Computed values

Formula & Functional & Work per unit area to separate the interface into two free surfaces [J m⁻²] & Minimum interfacial distance [angstrom] & Dipole potential step across the interface [eV] \\
\hline
P-43n Ag3PO4(110) on F-43m AlSb(110) & r2SCAN+rVV10 & 1.73 & 1.74 & 0.000564 \\
InP(110) [F-43m] with a RuSe$_2$(100) [Pa-3] overlayer, fit 2 & r2SCAN+rVV10 & 1.04 & 2.37 & 0.0437 \\